cadmium vanadium oxide CdV₂O₄ [Cmcm] | HSE06 (remark: not the ground state; doubtful: it relaxed to a cell whose proportions differ from the given one's by over 8%) | computed band gap: 2.25 eV
potassium scandium uranium telluride K₂ScUTe₄ [P2/m] | HSE06 | effective mass of electrons: 0.55 m₀
Pu-Ni compound PuNi₄ [C2/m] | r2SCAN | minimum Ni–Ni interatomic distance: 2.41 angstrom | closest Pu–Ni contact distance: 2.77 angstrom
lithium metaarsenate [C2/c], at 300 K | r2SCAN | third-order anharmonic force in classically sampled thermal configurations as a percent of the harmonic force: 16 | Γ_4ph as a percentage of Γ_total for heat-carrying phonons: 22 | tunnelling contribution as a percentage of thermal conductivity: 28
cadmium mercury sulfide Cd₃HgS₄ [R3m], +1% biaxial strain in the (11-20) plane | r2SCAN | photon energy at which the absorption coefficient reaches 10 μm⁻¹: 2.590 eV | 589 nm reflectivity: 19.85 % | 589 nm refractive index: 2.571 | extinction coefficient at 589 nm: 0.279 | 193 nm refractive index: 2.237 | extinction coefficient at 193 nm: 1.720
Co4Ga3Ge [R3] | r2SCAN | total magnetic moment per atom: 0.40 μ_B/atom
C₈H₆Te₂ [P2₁/c], at 1.5 GPa | HSE06+D3 | computed smallest valence-to-conduction band gap at the same k-point: 2.453 eV | hole effective mass (harmonic mean over directions): 0.833 m₀
CsCl-type PdCu, -0.5% biaxial strain in the (111) plane | r2SCAN | unit-cell parameter a: 2.974 angstrom | crystal density: 10.73 g cm⁻³ | mean nearest-neighbor separation: 2.570 angstrom | distance from copper to the closest atom in its first coordination shell: 2.570 angstrom | distance from Cu to its farthest first-shell neighbor: 2.590 angstrom | out-of-plane strain normal to (111): 0.365 %; vs experiment: unstrained PdCu (β, cP2, Pm-3m): a = 2.96 Å
zinc tetraphosphide [P2₁/c] | r2SCAN shifted to the HSE06 gap | computed absorption threshold measured from the band-gap energy: 0.51 eV | photon energy at which the direct absorption coefficient reaches 10 μm⁻¹: 2.37 eV | absorption coefficient at 589 nm from direct transitions: 7.2 per μm | ideal solar conversion efficiency of a 0.5 micron thick PV cell without phonon-assisted absorption: 15.5 %
zinc gallium tantalum nitride Zn₂GaTaN₄ [Pmn2₁] | r2SCAN | electron effective mass mn* (density of states): 0.60 m₀ | effective density of states in the conduction band at 300 K: 1.2e+19 cm^-3 | energy difference between the first and second conduction bands: 0.65 eV | effective hole mass: 1.6 m₀ | density of states effective mass of holes: 2.9 m₀ | NV (300 K): 1.3e+20 cm^-3
radium lanthanum fluoride RaLa₂F₈ [C2/m] | r2SCAN | 5d orbital population per La atom (occupied states): 0.9 | centre of gravity of the occupied La 5d states with respect to the top of the valence band: -1.87 eV | 4f orbital population per La atom (occupied states): 0.2 | centre of gravity of the occupied La 4f states with respect to the top of the valence band: -1.09 eV | 2p orbital population per F atom (occupied states): 5.6 | centre of gravity of the occupied F 2p states with respect to the top of the valence band: -1.10 eV
strontium palladium germanide Sr₈PdGe₂ [C2/m] | r2SCAN | unscreened Drude ħω_p: 1.53 eV | minimum Drude plasma frequency over polarization directions: 1.28 eV | ħω of the lowest plasmon: 8.91 eV | solar-weighted absorptance of an optically thick sample: 53 % | visible light transmittance of a 10 nm film: 40 % | spectral width of the hyperbolic regime: 0.00 eV
potassium manganese chloride [P4/mbm] | r2SCAN+U | atomic volume: 25.0 Å3/atom
InAl₃AsSb₃ [P1], S substituting for As (S_As), 1 in 4 | PET-OMAD-S (machine-learned potential) | energy of substitution: -0.32 eV
palladium iridium fluoride PdIr₂F₉ [P321] | r2SCAN | ΔHf: -1.52 eV atom⁻¹
Au-Cu-Sn compound Au₈CuSn₂ [Immm], neutral antisite Cu on the Au sublattice (Cu_Au) (12-fold site), 33-atom cell | r2SCAN | mean radial displacement of the defect's first coordination shell (positive outward): -0.088 angstrom | displacement d_max of the most displaced host atom: 0.585 angstrom